Pd8AuGa2 (Immm) by r²SCAN => conventional cell volume 337.7 Å³, number of atoms in the cell 22
AlGa2In9Se12 (P31m) by PBE+D3(BJ) => conventional cell volume 671.9 Å³, number of formula units Z 1, volume per atom 28.00 Å³
MoNbS4 (Pmmn) by r2SCAN+D3(BJ) => conventional cell volume 223.5 Å³, number of formula units Z 2
Ge2MnO6 (Pnnm) by HSE06 => conventional cell volume 166.1 Å³, number of formula units Z 2